Computed values

r2SCAN+U predicts that NaPu4Br10 in I4/m has a conventional cell volume (Z = 2) of 961.5 Å³ and a volume per atom of 32.05 Å³.
LDA predicts that CV2 in P-3m1 has a volume of the conventional unit cell (Z = 1) of 31.17 Å³.
HSE06+D3 predicts that senarmontite (diantimony trioxide) has a unit cell volume of 1322 Å³ and a number of atoms in the cell of 80.
PBEsol, at 300 K with vibrations, on the crystal relaxed again in that gives rock-salt manganese monoxide a volume of the conventional unit cell (Z = 4) of 84.16 Å³.
LAK gives GeSi3 in P-4m2 a cell volume V (4 atoms) of 84.88 Å³.
r2SCAN+rVV10 gives BaEuSiS4 in P21/m a unit cell volume (Z = 2) of 349.3 Å³.
PET-OMAD-S (machine-learned potential) gives Rh3GeBi2 in Cmc21 a cell volume (24 atoms) of 445.6 Å³ and a volume per atom of 18.57 Å³.
optB88-vdW gives TaMo3S8 in P-6m2 a unit cell volume of 226.0 Å³ and a number of formula units Z of 1.
HSE06 predicts that Ta3W2V in P4/mmm has a volume of the conventional unit cell (6 atoms) of 98.83 Å³ and a volume per atom of 16.47 Å³.
r2SCAN predicts that Pt5SiAs in P4/mmm has a unit cell volume of 109.3 Å³ and a number of atoms in the cell of 7.
r2SCAN+rVV10 predicts that SrIn4Se7 in Pmn21 has a volume of the unit cell of 728.6 Å³ and a number of atoms in the cell of 24.
r2SCAN+U predicts that Sr4MnO5 in R-3m has a unit cell volume (hexagonal axes, Z = 6) of 1002 Å³.
LDA+U gives BaSrMo2O8 in I-4m2 a unit cell volume of 408.0 Å³ and a number of formula units Z of 2.
LDA predicts that Ta3Mo3Pt2 in R32 has a volume of the unit cell (hexagonal axes) of 378.7 Å³, a number of formula units Z of 3 and a volume per atom of 15.78 Å³.
r2SCAN+U predicts that NiSnO3 (nickel(II) stannate) in Cmcm has a unit cell volume of 215.0 Å³ and a number of formula units Z of 4.
rVV10 gives In3Ge2 in R-3m a cell volume V (hexagonal axes) of 377.7 Å³, a number of formula units Z of 3 and a volume per atom of 25.18 Å³.
PBEsol predicts that L10 CoPt in P4/mmm has a unit cell volume (2 atoms) of 25.83 Å³.
PBE gives Mg2La12InPb in P1 a unit-cell volume (Z = 1) of 542.7 Å³.
Tersoff (force field) gives Si (elemental silicon) a unit-cell volume of 160.3 Å³ and a number of atoms in the cell of 8.
vdW-DF-cx predicts that W4S5Te3 in P3m1 has a unit cell volume of 242.8 Å³ and a number of atoms in the cell of 12.
r2SCAN predicts that rock-salt yttrium monoarsenide in Fm-3m has a unit cell volume of 197.7 Å³ and a number of formula units Z of 4.
r2SCAN predicts that Fe2Ni2Ir in C2/m has a unit cell volume of 120.5 Å³ and a number of formula units Z of 2.
PBE+U gives KNaNiF5 in C2/m a conventional cell volume (32 atoms) of 449.3 Å³ and a volume per atom of 14.04 Å³.
r2SCAN predicts that Y6Rh2AlIn5Ge4 in Amm2 has a unit cell volume (36 atoms) of 774.7 Å³.